compound	symmetry	theory	result
monoclinic C8H6Br2HgN4	P21/c, #14	r2SCAN+rVV10	conventional cell volume 537.6 Å³; number of formula units Z 2
tetragonal MgCd2Hg2Te5	I-4m2, #119	PET-MAD-S 1.6 (machine-learned potential)	volume of the conventional unit cell 700.4 Å³; number of formula units Z 2; volume per atom 35.02 Å³
tetragonal TaCoAl5	P4/mmm, #123	HISS	volume of the unit cell 104.3 Å³; number of atoms in the cell 7
orthorhombic NiPd4In	Cmmm, #65	CHGNet 0.3.0 (machine-learned potential)	unit cell volume 187.0 Å³; number of formula units Z 2
rhombohedral MgZr2C	R3m, #160	GGA-PBEsol	unit cell volume (hexagonal axes, 12 atoms) 223.1 Å³
cubic Ta2Nb2WRe3	Pn-3m, #224	r²SCAN	cell volume (Z = 2) 261.6 Å³
1T-HfS2	P-3m1	rev-vdW-DF2	volume of the unit cell 66.11 Å³; number of formula units Z 1
orthorhombic HfTaW2Si2	Fmm2, #42	HSE	volume of the unit cell (Z = 4) 374.1 Å³
cubic YTiCl6	Fm-3m, #225	r²SCAN	cell volume V (32 atoms) 1021 Å³; volume per atom 31.89 Å³
hexagonal Al2C	P63/mmc, #194	optB88-vdW	unit cell volume 81.45 Å³; number of atoms in the cell 6
Co3Al	Fm-3m	EAM (force field)	unit-cell volume 192.7 Å³; number of formula units Z 4; volume per atom 12.04 Å³
orthorhombic Li2MgGeSe4	Pmn21, #31	GGA-PBE	volume of the conventional unit cell (16 atoms) 397.9 Å³